DFT results

According to LDA, AlCl3 [R-3, #148] has a conventional cell volume (hexagonal axes, Z = 6) of 498.5 Å³.